Computed values

According to HSE06, In2Ga3P2Sb3 (space group No. 8) has a cell volume V of 546.7 Å³, a number of formula units Z of 2 and a volume per atom of 27.33 Å³.